TiNbO4 in P2_1/c, monoclinic was studied in r2SCAN+U, where its AFM ordering temperature (T_N) equals 44 K, its mean-field critical temperature equals 62 K, its θ_CW equals -9.1 K, its bandwidth of spin-wave excitations equals 54 meV, its spin-wave velocity along the fastest direction equals 15 km s⁻¹ and its smallest spin wave velocity equals 6.6 km s⁻¹.